Calculated properties

## Ni2MnSe2 (space group Immm)
r2SCAN results
magnetic moment: 3.1 μB/formula unit

## NiCu2Zn3 (space group P4/mmm)
r2SCAN results
net moment: 0.1 μB per formula unit

## TiSnF8 (space group P4/mmm)
r²SCAN+rVV10 results
net moment per formula unit: 0.00 μB

## TaIrCo4 (space group F-43m)
PBEsol results
magnetic moment: 5.24 μB per formula unit

## Ni2PtB (space group Cmcm)
r2SCAN results
magnetic moment: 0.00 μB/formula unit

## Pt2NiIn (space group P4/mmm)
WC results
magnetic moment per formula unit: 0.59 μB

## FeLiF6 (space group R-3)
PBEsol0 results
remark: other calculations of this phase find no net moment
net moment: 3.00 μB per formula unit

## ZnNaSb (space group P63mc)
r2SCAN results
total magnetic moment per formula unit: 0.00 μB

## W2InNaO8 (space group P2/c)
r²SCAN+rVV10 results
total magnetic moment per formula unit: 0.00 μB

## Co6MoNb (space group P-6m2)
LDA results
remark: doubtful
magnetic moment: 0.00 μB/formula unit

## Na2CoC2O6 (space group R-3)
r²SCAN+U results
net magnetic moment: 0.00 μB per formula unit

## Ta2Ni2Be15 (space group R-3m)
r2SCAN results
net moment per formula unit: 0.00 μB

## AlZnBa2Ge2 (space group P3m1)
PBEsol results
net moment per formula unit: 0.00 μB

## PdCuSr2O4 (space group P4/mmm)
r2SCAN results
magnetic moment: 0.00 μB per formula unit

## Mn2GeIn (space group P4/mmm)
HSE06 results
remark: another spin order may be lower
magnetic moment per formula unit: 6.41 μB

## Zn16AuSi15O48 (space group P1)
r2SCAN results
remark: the magnetic order is undecided
total magnetic moment: 1.00 μB per formula unit

## MnCrSe4 (space group P2/m)
optB86b-vdW results
magnetic moment: 5.23 μB per formula unit

## LiSO3F (space group C2/m)
r²SCAN+rVV10 results
net moment: 0.00 μB/formula unit

## Sn15Cu48Mn (space group Fmm2)
r2SCAN results
remark: the magnetic order is undecided
magnetic moment per formula unit: 4.51 μB

## Y4SiSe3 (space group Pm-3m)
r2SCAN results
total spin moment: 0.00 μB per formula unit

## CrAuSe2 (space group P-3m1)
r2SCAN results
remark: another spin order may be lower
total spin moment: 3.04 μB per formula unit

## Mo11CrLa12N36 (space group P1)
r2SCAN results
magnetic moment per formula unit: 0.00 μB

## MnS2O8 (space group C2/m)
r²SCAN+U+rVV10 results
net moment per formula unit: 0.00 μB

## Ga4Li3 (space group R3m)
r2SCAN results
magnetic moment: 0.00 μB per formula unit

## Ni3Pd (space group Fm-3m)
SCAN results
remark: another spin order may be lower
net magnetic moment per formula unit: 2.40 μB

## Al3Se4 (space group R-3m)
r²SCAN+rVV10 results
magnetic moment: 0.00 μB/formula unit

## Cd2CeF8 (space group I-42m)
r2SCAN results
total magnetic moment: 0.00 μB/formula unit

## NbAgO2F2 (space group Pc)
optB86b-vdW results
net magnetic moment: 0.00 μB/formula unit

## IrCoMnSi (space group P4/nmm)
r2SCAN results
net magnetic moment per formula unit: 5.0 μB

## Ag3Te2S (space group Cmcm)
r²SCAN+rVV10 results
magnetic moment per formula unit: 0.00 μB

## LaBiSbO6 (space group P-1)
r²SCAN+rVV10 results
magnetic moment per formula unit: 0.00 μB

## ScYNiSiO6 (space group R3)
LDA results
remark: another spin order may be lower
total magnetic moment per formula unit: 2.0 μB